DFT results

Sc₃Mg₃Pt₂Au (P6̄2m) was studied in DFT (r2SCAN), where its unit cell volume (9 atoms) equals 173.2 Å³ and its volume per atom equals 19.24 Å³.
Within TPSS, γ′-TiNi₃ is found to have a unit-cell volume of 45.57 Å³, a number of atoms in the cell of 4 and a volume per atom of 11.39 Å³.
In₂S₃ (indium sulphide) (C2/m) was studied in r²SCAN+rVV10, where its unit cell volume (Z = 4) equals 506.4 Å³.
Within MACE-MPA-0 (machine-learned potential), TlLiIrCl₆ (P312) (remark: doubtful: it relaxed to a cell whose proportions differ from the given one's by over 8%) is found to have a unit cell volume (9 atoms) of 263.0 Å³.
Si₁₃As₉ (C2/m) was studied in DFT (r2SCAN), where its unit-cell volume equals 2314 Å³ and its number of formula units Z equals 4.
YCu₃O₃ (R3̄c) was studied in DFT (r2SCAN), where its volume of the unit cell (hexagonal axes, 42 atoms) equals 543.1 Å³.
Ag₂InGaSe₄ (I4̄) was studied in DFT (r2SCAN), where its cell volume V equals 423.3 Å³ and its number of formula units Z equals 2.
Within r²SCAN+D3(BJ), VS₂ (vanadium(IV) sulfide) (Pa3̄) is found to have a unit cell volume (Z = 4) of 201.5 Å³.